Computed values

Within r2SCAN+rVV10, Rb2Au2NpTe4 in C2/m is found to have a magnitude of the Np spin magnetic moment with spin-orbit coupling of 3.18 Bohr magnetons.
Within DFT (r2SCAN), Cr3CoIr4 in I4/mmm is found to have a magnitude of the Co spin magnetic moment with spin-orbit coupling of 1.84 Bohr magnetons and a magnitude of the Ir spin magnetic moment with spin-orbit coupling of 0.15 Bohr magnetons.
PuSn4Te5 in I4/mmm was studied in r2SCAN+rVV10, where its magnitude of the Pu spin magnetic moment with spin-orbit coupling equals 5.18 Bohr magnetons and its total spin magnetic moment with spin-orbit coupling equals 5.57 μB per formula unit.
MgTiSn4 in I4/mcm was studied in DFT (r2SCAN), where its magnitude of the Ti spin magnetic moment with spin-orbit coupling equals 0.83 Bohr magnetons.
Within r2SCAN+rVV10, NaCrPo2 in P-3m1 is found to have a magnitude of the Cr spin magnetic moment with spin-orbit coupling of 3.50 Bohr magnetons, a magnitude of the Po spin magnetic moment with spin-orbit coupling of 0.15 Bohr magnetons and a total spin magnetic moment with spin-orbit coupling of 3.22 μB per formula unit.
Within r2SCAN+U, Cs2Cu3IrF12 in R-3m is found to have a magnitude of the Cu spin magnetic moment with spin-orbit coupling of 0.80 Bohr magnetons and a total spin magnetic moment with spin-orbit coupling of 1.68 μB per formula unit.
Within r2SCAN+U+rVV10, Tl4MnCl6 in P4/mnc is found to have a magnitude of the Mn spin magnetic moment with spin-orbit coupling of 4.47 Bohr magnetons.
Within DFT (r2SCAN), NbV4Sn in F-43m is found to have a magnitude of the V spin magnetic moment with spin-orbit coupling of 0.18 Bohr magnetons and a total spin magnetic moment with spin-orbit coupling of 1.06 μB per formula unit.
Within DFT (r2SCAN), RhPt6Sn in P4/mmm is found to have a magnitude of the Rh spin magnetic moment with spin-orbit coupling of 0.89 Bohr magnetons.
BiCrO4 in Cmcm was studied in r2SCAN+U, where its magnitude of the Cr spin magnetic moment with spin-orbit coupling equals 0.76 Bohr magnetons.
Within DFT (r2SCAN), Ra2ScOsO6 in Fm-3m is found to have a magnitude of the Os spin magnetic moment with spin-orbit coupling of 1.27 Bohr magnetons.
MnPtGa in P-6m2 was studied in DFT (r2SCAN), where its magnitude of the Mn spin magnetic moment with spin-orbit coupling equals 4.08 Bohr magnetons, its magnitude of the Pt spin magnetic moment with spin-orbit coupling equals 0.18 Bohr magnetons and its total spin magnetic moment with spin-orbit coupling equals 4.16 μB per formula unit.
Within DFT (r2SCAN), CoIr in C2/m is found to have a magnitude of the Co spin magnetic moment with spin-orbit coupling of 2.09 Bohr magnetons, a magnitude of the Ir spin magnetic moment with spin-orbit coupling of 0.52 Bohr magnetons and a total spin magnetic moment with spin-orbit coupling of 2.48 μB per formula unit.
Within r2SCAN+U, NiPt2O2(AsO4) in C2/c is found to have a magnitude of the Ni spin magnetic moment with spin-orbit coupling of 1.64 Bohr magnetons.
Y8SiBi5 in I-4 was studied in r2SCAN+rVV10, where its magnitude of the Y spin magnetic moment with spin-orbit coupling equals 0.28 Bohr magnetons and its total spin magnetic moment with spin-orbit coupling equals 4.83 μB per formula unit.
Within DFT (r2SCAN), Mg6RuTe2 in P-62m is found to have a magnitude of the Ru spin magnetic moment with spin-orbit coupling of 0.29 Bohr magnetons and a total spin magnetic moment with spin-orbit coupling of 0.14 μB per formula unit.